Computed values

Q: What does r2SCAN+U+rVV10 give for Mn(OH)2 (manganous hydroxide) (P-3m1, No. 164)?
A: The layer thickness between outermost atomic planes is 4.06 Å, the monolayer strain on release from the crystal is -0.2 %, the bulk interlayer spacing is 4.59 Å and the nearest atom-pair distance across the interlayer gap is 1.98 Å.